Simulation summary

Crystal; Symmetry; Method; SOC-induced valence-band spin splitting [meV]; Valence-band spin-splitting coefficient α [eV Å]; Spin splitting of the conduction band [meV]; Conduction-band spin-splitting constant α [eV Å]
FrAlS2O8; P-3; r2SCAN+SOC; 0.00; 0.00; 0.00; 0.00